First-principles data

We ran r²SCAN on zinc-blende GaN (F-43m) and found that its maximum thickness-shear electromechanical coupling coefficient k² is 0.9 %, its thin-film piezo coefficient e31f (max.) is 0.36 C/m2 and its largest piezoelectric energy harvesting (PEH) figure of merit is 1.4 GPa.

When orthorhombic CaZn2WN4 (Pmn2_1) is calculated with r²SCAN, the maximum thickness-shear electromechanical coupling coefficient k² is 6.7 %, the thin-film piezo coefficient e31f (max.) is 0.93 C/m2 and the largest piezoelectric energy harvesting (PEH) figure of merit is 7.5 GPa.

When cubic Zn4B6O12S (I-43m) is calculated with r²SCAN, the maximum thickness-shear electromechanical coupling coefficient k² is 0.1 %, the thin-film piezo coefficient e31f (max.) is 0.07 C/m2 and the largest piezoelectric energy harvesting (PEH) figure of merit is 0.1 GPa.

When tetragonal Sr2Ag2TeSF2 (P4mm) is calculated with r²SCAN, the maximum thickness-shear electromechanical coupling coefficient k² is 0.1 %, the thin-film piezo coefficient e31f (max.) is 0.03 C/m2 and the largest piezoelectric energy harvesting (PEH) figure of merit is 0.01 GPa.